DFT results

rock-salt NaCl in Fm-3m
functional: rev-vdW-DF2
unit cell volume: 176.1 Å³
number of atoms in the cell: 8

Zr2As2TeSe in No. 44
functional: DFT-PBEsol
volume of the conventional unit cell: 252.7 Å³
number of formula units Z: 2